ordered K0.5Li0.5O [P6_3/mmc]; r2SCAN; cell volume: 101.9 Å³; number of atoms in the cell: 8
Ag2TaNbO6 [R-3]; r2SCAN; unit cell volume (hexagonal axes): 363.5 Å³; number of formula units Z: 3
BaIr2B2 [I4/mmm]; r²SCAN+rVV10; volume of the unit cell (10 atoms): 175.3 Å³
BaCaAu2P2 [P-3m1]; HSE06; cell volume V: 138.7 Å³; number of formula units Z: 1
Y2At3 [C2/m]; r²SCAN+rVV10; cell volume (Z = 4): 824.6 Å³; volume per atom: 41.23 Å³
LaY4LiS8 [I-4]; r2SCAN; volume of the unit cell (28 atoms): 592.2 Å³
selenium(IV) chloride [Fd-3m]; r²SCAN+rVV10; volume of the unit cell: 1160 Å³; number of formula units Z: 8
K2InBiI6 [R3]; r2SCAN; cell volume V (hexagonal axes, 30 atoms): 1422 Å³; volume per atom: 47.39 Å³
layered perovskite strontium pyroniobate [Cmc2_1]; r2SCAN; unit-cell volume (44 atoms): 610.7 Å³
Co2Pt2Ni [Imm2]; PET-OMat-S (machine-learned potential); unit cell volume (10 atoms): 129.8 Å³
λ-Fe2W; PBEsol (remark: doubtful); unit cell volume (Z = 4): 141.2 Å³
LaSb3S6 [P2_1/m]; r²SCAN+rVV10; unit cell volume: 511.2 Å³; number of formula units Z: 2
YbNi4P2 [P42/mnm]; MACE-MPA-0 (machine-learned potential); conventional cell volume (Z = 2): 178.8 Å³; volume per atom: 12.77 Å³
potassium vanadium trioxide [C2/c]; r²SCAN+rVV10; unit cell volume (60 atoms): 1105 Å³; volume per atom: 18.42 Å³
rocksalt indium(II) selenide; r2SCAN; volume of the unit cell (8 atoms): 201.1 Å³
SnSi2 [P6/mmm]; PBE; cell volume: 60.90 Å³; number of formula units Z: 1
Pb3W2O9 [C2]; r²SCANh; cell volume V: 405.2 Å³; number of atoms in the cell: 28
ordered CoGa0.5Al0.5 [P4/mmm]; PET-OMAD-S (machine-learned potential); cell volume (4 atoms): 45.37 Å³
Mn2CoPd [P4/mmm]; PBE; cell volume V (Z = 1): 53.96 Å³
zirconium silicon selenide [P4/nmm]; PBEsol; unit cell volume: 107.9 Å³; number of formula units Z: 2
Ga5P3Se3 [Pmm2]; r2SCAN; volume of the conventional unit cell (Z = 1): 246.2 Å³
Ti2Ga2N [P-6m2]; r2SCAN; conventional cell volume: 141.3 Å³; number of formula units Z: 2; volume per atom: 14.13 Å³
BaMnO3 [P-3m1]; SevenNet-0 (machine-learned potential) (remark: not the ground state); unit cell volume (25 atoms): 335.3 Å³
Sr3Pd4In7 [C2/m]; r2SCAN; volume of the unit cell (Z = 2): 665.0 Å³